crystal, space group, method, birefringence, refractive index
SrBrF₅, #2, "PBE0, of the electrons alone, at long wavelengths", 0.193, 1.462
GaCo₂Li₃O₆, #164, "r2SCAN+U, of the electrons alone, at long wavelengths", 0.441, 2.164